Computed values

| formula | symmetry | functional | result |
|---|---|---|---|
| Ni2Sc2N3Cl3 | P-6m2, hexagonal | PBE | unit cell volume 152.5 Å³; number of formula units Z 1; volume per atom 15.25 Å³ |
| Zr4Cs8SbF21 | P1, triclinic | r2SCAN | unit cell volume 749.4 Å³; number of atoms in the cell 34 |